First-principles data

Crystal & Space group & Case & Method & Result & experiment \\
\hline
Ti2O3(NO3)2 & C2/m, #12 & - & r2SCAN+U+rVV10 & mean atomic volume 13.6 Å3/atom & - \\
MoTe3 & P2_1/c, #14 & - & r2SCAN+rVV10 & m* of holes at 2° from the c-axis 1.4 mₑ; mh* along b 2.1 mₑ; hole mass 2° off the bc-plane normal 12 mₑ & - \\
Sc5Mg2Pd2Au & P4/mbm, #127 & - & r2SCAN meta-GGA & principal component of the electric field gradient at the magnesium site -0.50 ×10²¹ V/m²; asymmetry parameter of the electric field gradient at Mg 0.69; magnitude of the Mg quadrupole coupling constant 2.40 MHz; highest nuclear quadrupole resonance frequency of magnesium 0.669 MHz; principal component of the electric field gradient at the palladium site 10.1 ×10²¹ V/m²; asymmetry parameter of the electric field gradient at Pd 0.76 & - \\
ScMgPd2Al2 & P-3m1, #164 & - & r2SCAN meta-GGA & first-neighbor distance r(Pd–Al) 2.55 Å; first-neighbor distance r(Mg–Al) 2.90 Å; first-neighbor distance r(Sc–Pd) 2.99 Å & - \\
K6Na3GaSb4 & P6_3/mmc, #194 & Eu_Na, in the growth that favours it most & r2SCAN+rVV10 with HSE06 band edges & defect formation energy at mid-gap 0.33 eV & - \\
Y2Cu4GeSi3 & P-4m2, #115 & - & r2SCAN meta-GGA & reflectance dip wavelength 650 nm; reflectance at the dip minimum 47 % & - \\
NaYCl4 & P2/c, #13 & - & r2SCAN+rVV10 & electron effective mass at 4° from the c axis 1.3 mₑ; electron m* (∥ b) 2.4 mₑ; mn* at 4° to the bc-plane normal 3.7 mₑ & - \\
ScCuBeP2 & P3m1, #156 & - & r2SCAN meta-GGA & mean atomic volume 14.9 Å3/atom & - \\
RbHgPuS3 & Cmcm, #63 & - & r2SCAN+rVV10 & c-axis electron effective mass 2.1 mₑ; a-axis electron effective mass 6.8 mₑ & - \\
Y8CP3Te4 & R-3m, #166 & - & r2SCAN+rVV10 & EF-referenced center of mass of the occupied Te 5s partial DOS -12.15 eV; 5p orbital population per Te atom (occupied states) 4.6; EF-referenced center of mass of the occupied Te 5p partial DOS -3.74 eV & - \\
Mg6AsP3 & Ia-3, #206 & - & r2SCAN meta-GGA & B0 60 GPa & - \\
potassium aluminate (KAlO2) & C2, #5 & - & DFT (PBEsol) & lowest ω_opt(Γ) (< 0 if imaginary) 55.70 1/cm; average high-frequency dielectric constant 2.279; directionally averaged long-wavelength refractive index 1.510 & KAlO2 (cubic, Fd-3m): refractive index 1.603 (single crystal, at 589 nm) \\
KMgPO4 & P21/c & - & BLYP & computed lowest direct bandgap 4.554 eV & - \\
Ca2AuZn & P2_1/m, #11 & - & r2SCAN meta-GGA & luminous transmittance of a 10 nm thick film 51 %; hyperbolic bandwidth 0.00 eV; mean imaginary part of the interband dielectric function from 800 to 2500 nm 29 & - \\
Ca3BeON2 & P4/mmm, #123 & - & HSE06 hybrid DFT & computed direct band gap 2.38 eV; D_calc 2.89 g/cm³; formation energy with respect to competing phases 10 meV atom⁻¹ & - \\
Ca5Cr3O13 & P1, #1 & - & r2SCAN+U & elastic constant C44 34.0 GPa; elastic constant C55 34.8 GPa; elastic constant C66 29.8 GPa; elastic constant C14 -2.3 GPa; elastic constant C15 0.1 GPa; elastic constant C16 0.0 GPa & - \\